Calculated properties

Within r2SCAN, the Cu-Sn compound Cu<sub>3</sub>Sn (R-3m) is found to have a reflectivity for light of wavelength 450 nm of 69 %, a reflectivity for light of wavelength 550 nm of 73 %, a reflectivity for light of wavelength 633 nm of 74 % and a reflectivity for light of wavelength 650 nm of 73 %.
the Ta-Pd-Cu compound TaPd<sub>2</sub>Cu (I4/mmm) was studied in r2SCAN, where its reflectivity for light of wavelength 450 nm equals 52 %, its reflectivity for light of wavelength 550 nm equals 53 %, its reflectivity for light of wavelength 633 nm equals 50 % and its reflectivity for light of wavelength 650 nm equals 50 %.
RhPd<sub>2</sub>Sb<sub>6</sub> (rhodium palladium antimonide) (P-31m) was studied in r2SCAN, where its reflectivity for light of wavelength 450 nm equals 64 %, its reflectivity for light of wavelength 550 nm equals 63 %, its reflectivity for light of wavelength 633 nm equals 62 % and its reflectivity for light of wavelength 650 nm equals 61 %.
Within r2SCAN, BaCa2MgPt (P4/mmm) is found to have a reflectivity for light of wavelength 450 nm of 44 %, a reflectivity for light of wavelength 550 nm of 48 %, a reflectivity for light of wavelength 633 nm of 55 % and a reflectivity for light of wavelength 650 nm of 56 %.
Within r2SCAN, Fe3Ga2 (R-3m) is found to have a reflectivity for light of wavelength 450 nm of 54 %, a reflectivity for light of wavelength 550 nm of 59 %, a reflectivity for light of wavelength 633 nm of 60 % and a reflectivity for light of wavelength 650 nm of 60 %.
the Y-Pt-Zn compound YPtZn<sub>2</sub> (Cmcm) was studied in r2SCAN, where its reflectivity for light of wavelength 450 nm equals 51 %, its reflectivity for light of wavelength 550 nm equals 55 %, its reflectivity for light of wavelength 633 nm equals 61 % and its reflectivity for light of wavelength 650 nm equals 63 %.
CaAu<sub>4</sub>As (calcium gold arsenide) (F-43m) was studied in r2SCAN, where its reflectivity for light of wavelength 450 nm equals 55 %, its reflectivity for light of wavelength 550 nm equals 57 %, its reflectivity for light of wavelength 633 nm equals 53 % and its reflectivity for light of wavelength 650 nm equals 52 %.
the V-Re compound V<sub>2</sub>Re (I4/mmm) was studied in r2SCAN, where its reflectivity for light of wavelength 450 nm equals 56 %, its reflectivity for light of wavelength 550 nm equals 55 %, its reflectivity for light of wavelength 633 nm equals 56 % and its reflectivity for light of wavelength 650 nm equals 57 %.